Computed values

HSE06 gives B₁₈Ba₂Sr (space group P4/mmm, no. 123) a calculated fundamental gap including spin–orbit effects of 0.38 eV.

r2SCAN gives ordered Rb₀.₈Li₀.₂H (space group R3̄m, no. 166) (remark: without LO-TO splitting) a highest-frequency Γ mode without LO–TO splitting of 819 1/cm.